{"formula": "tetragonal SrScSb", "sg": "P4/nmm", "xc": "PBEsol", "unit cell volume (6 atoms) [Å³]": 174.6}
{"formula": "monoclinic Ti₂Nb₂In", "sg": "C2/m", "xc": "r2SCAN", "conventional cell volume [Å³]": 185.0, "number of formula units Z": 2}